DFT results

| Crystal | Space group | Case | Method | Result |
|---|---|---|---|---|
| Ba2MgGe2O7 | P-421m | N on O's site, site 2c at 0 0.5 0.84 | r2SCAN with HSE06 band edges | ZPL of the conduction-band-to-defect transition (initial charge state 0) 3.01 eV; lattice reorganization energy λ (e⁻ capture, initial q = 0) 1.11 eV; mean phonon energy ħω for electron capture at q = 0 58 meV; lower-bound Huang-Rhys factor for capture of an electron by the defect with charge 0 19.2; classical ΔE_b for nonradiative electron capture at charge 0 0.80 eV; free-to-bound emission peak (radiative electron capture, initial q = 0) 1.89 eV |
| ScGa(BO₃)₂ | R3̄ | - | r2SCAN meta-GGA | ω_LO,max 1399 cm^-1 |
| K₃Na₃VCl₈ | R3̄m | - | r2SCAN with spin–orbit coupling | magneto-crystalline anisotropy energy density K_MCA 0.0035 MJ/m³; E_MAE 0.0086 meV per magnetic atom; total spin magnetisation (μ₀M_spin) 0.09 T |
| C₁₄H₁₂Cl₂Te₂ | C2/c | - | r2SCAN+rVV10 | per-atom electron population of the occupied C(2p) states 3.1; per-atom electron population of the occupied H(1s) states 0.7; normalized first moment of the occupied H 1s projected density of states about the VBM -5.98 eV; per-atom electron population of the occupied Te(5s) states 1.8; normalized first moment of the occupied Te 5s projected density of states about the VBM -10.22 eV; per-atom electron population of the occupied Te(5p) states 4.0 |
| yttrium scandate | P6₃cm | N_O center, 4b site (1/3, 2/3, 0.25) | HSE06 hybrid DFT | (+3/+2) CTL above the VBM 0.80 eV; (+3/+2) CTL below the CBM 4.07 eV; (0/-1) CTL above the VBM 2.05 eV; (0/-1) CTL below the CBM 2.83 eV |
| Li₅VCl₈ | Cmmm | - | HSE06 hybrid DFT | largest absolute integrated magnetization in any V atomic sphere 1.76 μ_B |
| BaSi2O2N2 | Pbcn | N vacancy, in the growth that favours it most | r2SCAN with HSE06 band edges | ΔE_f(q = +3) with the Fermi energy at the VBM -2.73 eV; ΔE_f(q = +2) with the Fermi energy at the VBM -2.09 eV; ΔE_f(q = +1) with the Fermi energy at the VBM 0.00 eV; ΔE_f(q = 0) with the Fermi energy at the VBM 3.40 eV; ΔE_f(q = -1) with the Fermi energy at the VBM 7.42 eV |
| Zr₂N₂Te | P6₃/mmc | (0001) plane strained biaxially by +2% | DFT (PBEsol) | mean atomic volume 16.7 Å³/atom |